crystal & space group & functional & remark & result \\
\hline
hexagonal WMoS$_{2}$Se$_{2}$ & P-6m2 & PBE+D3(BJ) & - & cell volume V (6 atoms) 110.8 Å³; volume per atom 18.47 Å³ \\
alpha-quartz silicon dioxide & P3$_{2}$21 & MACE-MPA-0 (machine-learned potential) & - & unit-cell volume 120.4 Å³; number of formula units Z 3; volume per atom 13.37 Å³ \\
cubic MnBa$_{2}$TeO$_{6}$ & Fm-3m & HSE12s & not the ground state & volume of the conventional unit cell 548.8 Å³; number of atoms in the cell 40 \\
K2Li2SrP2 & R-3m & DFT (PBEsol) & - & unit cell volume (hexagonal axes, 21 atoms) 620.8 Å³ \\
BaCaSn & P-62m & DFT (r2SCAN) & - & conventional cell volume (9 atoms) 344.4 Å³ \\
tetragonal strontium nickel copper phosphide Sr$_{2}$Ni$_{4}$Cu$_{2}$P$_{5}$ & I4/mmm & DFT (PBE) & - & cell volume (26 atoms) 394.2 Å³ \\
Mg2La3Ag & P4/mmm & DFT (PBEsol) & - & cell volume (Z = 1) 171.7 Å³ \\
monoclinic Sb$_{3}$AlGa$_{2}$P$_{2}$As$_{4}$ & Cm & MACE-MPA-0 (machine-learned potential) & - & unit cell volume (24 atoms) 592.6 Å³; volume per atom 24.69 Å³ \\
monoclinic Sr$_{2}$GeO$_{4}$ (strontium orthogermanate) & P2$_{1}$/c & DFT (r2SCAN) & - & unit-cell volume 417.2 Å³; number of atoms in the cell 28 \\
ilmenite cadmium titanium oxide & R-3 & DFT (PBEsol) & - & cell volume (hexagonal axes, Z = 6) 353.4 Å³ \\
hexagonal tantalum gallium carbide Ta$_{3}$GaC$_{2}$ & P6$_{3}$/mmc & DFT (r2SCAN) & - & cell volume (12 atoms) 157.3 Å³; volume per atom 13.11 Å³ \\
cubic Ta-Cu compound Ta$_{3}$Cu & Pm-3n & DFT (r2SCAN) & - & cell volume 132.9 Å³; number of formula units Z 2 \\